First-principles data

amorphous Zr25.7La5.8Hf2.7O65.7 by r2SCAN+rVV10 (remark: a learned potential made the glass) => material density 5.993 g/cm3, elastic modulus 129.155 GPa, mean cation coordination number 6.627, average bond distance 2.200 Å, formation energy relative to the pure elements -3.700 eV/atom
Mn11Pd21 (P4/mmm) by r²SCAN => D_calc 9.92 g/cm3, signed distance to the hull of all other phases (positive above) 22 meV atom⁻¹, atomisation energy per atom 4.24 eV/atom, density of states at the Fermi level 0.45 per eV per atom
barium samarium magnesium nitride (Ba2SmMgN3) (P2_12_12_1, no. 19) by r²SCAN => D_calc 5.92 g/cm3, signed distance to the hull of all other phases (positive above) 94 meV atom⁻¹
InAl2F9 (P321) by r²SCAN => D_calc 3.85 g/cm3, signed distance to the hull of all other phases (positive above) 28 meV atom⁻¹, atomisation energy per atom 4.94 eV/atom
barium yttrium molybdenum oxide (Ba3Y2MoO9) (P-1, no. 2) by r²SCAN => D_calc 5.96 g/cm3, atomisation energy per atom 6.21 eV/atom
amorphous In29Sn9.2O61.8 by r2SCAN+rVV10 (remark: a learned potential made the glass) => material density 6.779 g/cm3, elastic modulus 106.120 GPa, mean cation coordination number 5.659, average bond distance 2.135 Å, formation energy relative to the pure elements -1.774 eV/atom
scandium titanium nitride (ScTi2N3) (I4/mmm, no. 139) by r²SCAN => D_calc 5.00 g/cm3, signed distance to the hull of all other phases (positive above) 26 meV atom⁻¹, density of states at the Fermi level 0.35 per eV per atom
CdInSbTe (R3m, no. 160) by r²SCAN => D_calc 5.61 g/cm3, signed distance to the hull of all other phases (positive above) 18 meV atom⁻¹
strontium copper oxide (Sr4CuO5) (R-3m, no. 166) by r²SCAN => D_calc 4.71 g/cm3, signed distance to the hull of all other phases (positive above) 159 meV atom⁻¹, atomisation energy per atom 4.95 eV/atom
Sb2N2S3F12 (C2, no. 5) by r2SCAN+rVV10 => D_calc 3.49 g/cm3, signed distance to the hull of all other phases (positive above) 88 meV atom⁻¹, atomisation energy per atom 3.54 eV/atom
Y-Mn-Co compound YMn2Co (Cmcm, no. 63) by r²SCAN => D_calc 6.06 g/cm3, signed distance to the hull of all other phases (positive above) 120 meV atom⁻¹, atomisation energy per atom 3.88 eV/atom, density of states at the Fermi level 0.57 per eV per atom
Ni2VPb (Pmmn) by r²SCAN => D_calc 9.40 g/cm3, signed distance to the hull of all other phases (positive above) 185 meV atom⁻¹, atomisation energy per atom 4.18 eV/atom, density of states at the Fermi level 0.72 per eV per atom